- tetragonal intermetallic CrPt9Al2 (P4/mmm, #123): r²SCAN density of states at the Fermi energy including spin-orbit interaction 0.86 per eV per atom, cohesive energy with SOC 5.31 eV per atom